DFT results

tetragonal SnO, hydrogen-potassium pair (H_{i}–K_{Sn})
functional: HSE
remark: shallow levels aren't counted
only stable charge: 0 e